LaCa2NaSe4 [P2/m] by r2SCAN+rVV10 shifted to the HSE06 gap -> refractive index at long wavelengths 2.33, electronic permittivity 5.44, refractive index at 589 nm 2.48, birefringence at long wavelengths 0.074, birefringence at 589 nm 0.090, onset of direct absorption at 1 per μm 3.14 eV
C12H24Cl2CuN4O18Sr2 [P-1] by r2SCAN+rVV10 shifted to the HSE06 gap -> refractive index at long wavelengths 1.63, electronic permittivity 2.67, refractive index at 589 nm 1.66, birefringence at long wavelengths 0.180, birefringence at 589 nm 0.195, Abbe number 35
BaAu2SnSe4 [I222] by r2SCAN+rVV10 shifted to the HSE06 gap -> refractive index at long wavelengths 2.76, electronic permittivity 7.63, refractive index at 589 nm 3.25, birefringence at long wavelengths 0.280, birefringence at 589 nm 0.459, onset of direct absorption at 1 per μm 2.09 eV
Li2HPO4 [Pmn21] by r2SCAN shifted to the HSE06 gap -> refractive index at long wavelengths 1.54, electronic permittivity 2.36, refractive index at 589 nm 1.55, birefringence at long wavelengths 0.019, birefringence at 589 nm 0.019, Abbe number 84
BiSbO3 [Pnnm] by r2SCAN shifted to the HSE06 gap with spin–orbit coupling -> refractive index at long wavelengths 2.26, electronic permittivity 5.12, refractive index at 589 nm 2.38, birefringence at long wavelengths 0.178, birefringence at 589 nm 0.228, Abbe number 14
AgSbSCl2 [Cmcm] by r2SCAN+rVV10 shifted to the HSE06 gap -> refractive index at long wavelengths 2.53, electronic permittivity 6.41, refractive index at 589 nm 2.76, birefringence at long wavelengths 0.094, birefringence at 589 nm 0.115, onset of direct absorption at 1 per μm 2.35 eV
AlIrRuHf [F-43m] by r2SCAN shifted to the HSE06 gap -> refractive index at long wavelengths 5.47, electronic permittivity 29.9, refractive index at 589 nm 4.94, onset of direct absorption at 1 per μm 0.64 eV, computed onset above band gap 0.05 eV, onset of direct absorption at 10 per μm 1.07 eV
TaHPo2 [R3m] by r2SCAN+rVV10 shifted to the HSE06 gap -> refractive index at long wavelengths 3.71, electronic permittivity 13.8, refractive index at 589 nm 4.62, birefringence at long wavelengths 0.286, birefringence at 589 nm 0.426, onset of direct absorption at 1 per μm 1.89 eV
PZT 80/20 [P1] by r2SCAN shifted to the HSE06 gap -> refractive index at long wavelengths 2.33, electronic permittivity 5.41, refractive index at 589 nm 2.41, birefringence at long wavelengths 0.046, birefringence at 589 nm 0.055, Abbe number 22
PtGeSe3 [C2/m] by r2SCAN+rVV10 shifted to the HSE06 gap -> refractive index at long wavelengths 2.98, electronic permittivity 8.91, refractive index at 589 nm 3.52, birefringence at long wavelengths 0.338, birefringence at 589 nm 0.306, onset of direct absorption at 1 per μm 2.05 eV
MnAg2P2S6 [C2/c] by r2SCAN+rVV10 shifted to the HSE06 gap -> refractive index at long wavelengths 2.48, electronic permittivity 6.15, refractive index at 589 nm 2.61, birefringence at long wavelengths 0.322, birefringence at 589 nm 0.379, Abbe number 15
RhBa4NBr2 [P2/m] by r2SCAN+rVV10 shifted to the HSE06 gap -> refractive index at long wavelengths 2.79, electronic permittivity 7.78, refractive index at 589 nm 3.11, birefringence at long wavelengths 0.193, birefringence at 589 nm 0.621, onset of direct absorption at 1 per μm 1.31 eV
manganese tris(metaphosphate) [Cc] by r2SCAN+U shifted to the HSE06 gap -> refractive index at long wavelengths 1.66, electronic permittivity 2.77, refractive index at 589 nm 1.69, birefringence at long wavelengths 0.107, birefringence at 589 nm 0.132, Abbe number 27
C18H10Cl2N2O4 [P21/c] by r2SCAN+rVV10 shifted to the HSE06 gap -> refractive index at long wavelengths 2.06, electronic permittivity 4.23, refractive index at 589 nm 2.27, birefringence at long wavelengths 0.492, birefringence at 589 nm 0.634, onset of direct absorption at 1 per μm 1.97 eV
calcium nitride fluoride [Fd-3m] by r2SCAN shifted to the HSE06 gap -> refractive index at long wavelengths 2.00, electronic permittivity 4.02, refractive index at 589 nm 2.10, Abbe number 13, onset of direct absorption at 1 per μm 3.04 eV, computed onset above band gap 0.04 eV
SnFe2Cl6 [C2/m] by r2SCAN+U shifted to the HSE06 gap -> refractive index at long wavelengths 2.00, electronic permittivity 4.02, refractive index at 589 nm 2.08, birefringence at long wavelengths 0.010, birefringence at 589 nm 0.013, Abbe number 17
LiRaVF6 [C2] by r2SCAN+U shifted to the HSE06 gap -> refractive index at long wavelengths 1.48, electronic permittivity 2.19, refractive index at 589 nm 1.49, birefringence at long wavelengths 0.015, birefringence at 589 nm 0.016, Abbe number 79
Nb2Ga10Ca9Si6O42 [P1] by r2SCAN shifted to the HSE06 gap -> refractive index at long wavelengths 1.83, electronic permittivity 3.35, refractive index at 589 nm 1.95, birefringence at long wavelengths 0.055, birefringence at 589 nm 0.180, onset of direct absorption at 1 per μm 2.21 eV
SrCuCr2O8 [P-1] by r2SCAN shifted to the HSE06 gap -> refractive index at long wavelengths 2.15, electronic permittivity 4.60, refractive index at 589 nm 2.22, birefringence at long wavelengths 0.110, birefringence at 589 nm 0.129, Abbe number 20
CrLiCs2H6 [P-3m1] by r2SCAN shifted to the HSE06 gap -> refractive index at long wavelengths 1.71, electronic permittivity 2.92, refractive index at 589 nm 1.74, birefringence at long wavelengths 0.020, birefringence at 589 nm 0.024, Abbe number 30
BeAgTlF4 [P21/m] by r2SCAN shifted to the HSE06 gap -> refractive index at long wavelengths 1.75, electronic permittivity 3.06, refractive index at 589 nm 1.78, birefringence at long wavelengths 0.032, birefringence at 589 nm 0.037, Abbe number 31
PbSr3H2 [Cmcm] by r2SCAN shifted to the HSE06 gap with spin–orbit coupling -> refractive index at long wavelengths 3.56, electronic permittivity 12.7, refractive index at 589 nm 3.08, birefringence at long wavelengths 0.346, birefringence at 589 nm 0.625, onset of direct absorption at 1 per μm 0.80 eV
K2Fe(SO4)2·2H2O [P-1] by r2SCAN+U shifted to the HSE06 gap -> refractive index at long wavelengths 1.58, electronic permittivity 2.49, refractive index at 589 nm 1.59, birefringence at long wavelengths 0.032, birefringence at 589 nm 0.034, Abbe number 70